DFT results

The (001) surface of TiNiP (Pnma) (ending in Ti over P) was studied in r2SCAN, where its Ti surface-atom displacement along the outward normal, referenced to the slab center equals -0.07 Å. Within r2SCAN, a (001) slab of Cu(IO3)2 (cupric iodate) (P21, No. 4) (terminated by I over O and O) is found to have an I surface-atom displacement along the outward normal, referenced to the slab center of 0.57 Å. A (100) slab of V4MoFe intermetallic (P4/mmm, No. 123) (terminated by a half layer of V2Mo over V2Fe) was studied in r2SCAN, where its V surface-atom displacement along the outward normal, referenced to the slab center equals -0.14 Å and its Mo surface-atom displacement along the outward normal, referenced to the slab center equals -0.08 Å. Within r2SCAN, a (100) slab of barium hafnium oxide Ba2HfO4 (I4/mmm, No. 139) (terminated by Ba2HfO4 over Ba2HfO4) is found to have a Hf surface-atom displacement along the outward normal, referenced to the slab center of -0.14 Å and a Ba surface-atom displacement along the outward normal, referenced to the slab center of -0.13 Å. Within r2SCAN, a (110) slab of FeIr7 intermetallic (Fm-3m, No. 225) (terminated by a half layer of Ir over FeIr3) is found to have an Ir surface-atom displacement along the outward normal, referenced to the slab center of -0.18 Å. A (10-10) slab of AgLa3SiS7 (P63, No. 173) (terminated by S over S and La) was studied in r2SCAN, where its S surface-atom displacement along the outward normal, referenced to the slab center equals -0.05 Å. A (100) slab of lutetium chromium carbide Lu2Cr2C3 (C2/m, No. 12) (terminated by a half layer of C over Lu) was studied in r2SCAN, where its C surface-atom displacement along the outward normal, referenced to the slab center equals -0.18 Å. Within r2SCAN, the (110) surface of CsCl-type GdCd (Pm-3m) (ending in GdCd over GdCd) is found to have a Gd surface-atom displacement along the outward normal, referenced to the slab center of 0.01 Å and a Cd surface-atom displacement along the outward normal, referenced to the slab center of -0.06 Å.